## B2 PuSb
PBEsol results
energy of formation: -0.7 eV/atom
lab value: PuSb (Fm-3m): formation enthalpy -150 kJ/mol (298 K)

## BrO2SbSn in Cmcm
r2SCAN results
energy of formation: -1.2 eV/atom

## PtS2 in R-3m
r2SCAN+rVV10 results
energy of formation: -0.4 eV/atom
lab value: PtS2 (P-3m1): formation enthalpy -108.8 kJ/mol, or -0.3759 eV/atom

## La2LuScO6 (lanthanum lutetium scandium oxide) in P-6m2
r2SCAN+D3(BJ)-ATM results
energy of formation: -3.5 eV/atom